Computed values

formula  space group  functional  result
Mg₅Bi₂Te₂  P4̄m2  r2SCAN+rVV10  unit cell volume (9 atoms) 287.0 Å³
Au2ZnSnTe4  I-4  PBEsol  cell volume 492.6 Å³; number of atoms in the cell 16